Within PBE, CuAlCr4S8 (space group F-43m) is found to have a cell volume of 988.6 Å³ and a number of formula units Z of 4.

Within PET-OMAD-S (machine-learned potential), hexagonal Li5Hg (space group P-6m2) is found to have a unit cell volume (Z = 1) of 121.5 Å³ and a volume per atom of 20.25 Å³.

Within optPBE-vdW, hexagonal lithium zinc phosphide (space group P63mc) is found to have a unit cell volume (6 atoms) of 93.66 Å³.

Within PBEsol, tetragonal tungsten(VI) oxide (space group P4/nmm) is found to have a unit-cell volume (8 atoms) of 111.7 Å³.

Within rVV10, triclinic C26H12F6N2S4 (space group P-1) is found to have a unit cell volume of 1104 Å³ and a number of atoms in the cell of 100.

vacancy-ordered double perovskite Cs2SnCl6 (space group Fm-3m) was studied in LDA, where its cell volume V (36 atoms) equals 1007 Å³.

orthorhombic SrPoO3 (space group Pnma) was studied in r²SCAN, where its conventional cell volume equals 345.4 Å³ and its number of formula units Z equals 4.

Within SCAN, LiTlGe (space group F-43m) is found to have a volume of the conventional unit cell of 261.1 Å³ and a number of formula units Z of 4.

cubic In4AuPd3Zr4Mg4 (space group P-43m) was studied in r²SCAN, where its volume of the unit cell (Z = 1) equals 312.7 Å³.

Within r2SCAN+rVV10, orthorhombic Co3CrO8H4 (space group P212121) is found to have a unit cell volume of 442.9 Å³ and a number of atoms in the cell of 64.

Within r²SCAN, TbZrPt6 (space group Fm-3m) is found to have a unit cell volume of 534.4 Å³ and a number of formula units Z of 4.

Within MACE-MPA-0 (machine-learned potential), β-Ge3N4 (space group P63/m) is found to have a unit cell volume (Z = 2) of 177.3 Å³ and a volume per atom of 12.66 Å³.

monoclinic Ti6Sr2O11N2 (space group Cm) was studied in r²SCAN, where its cell volume V equals 520.8 Å³ and its number of formula units Z equals 2.

Within PBEsol, fcc metallic lead is found to have a cell volume (4 atoms) of 120.4 Å³.

Within LDA, orthorhombic PbCdGeO4 (space group Pmc21) is found to have a volume of the conventional unit cell (Z = 2) of 185.7 Å³.

cubic W3Fe (space group Fm-3m) was studied in AM05, where its cell volume (16 atoms) equals 232.5 Å³.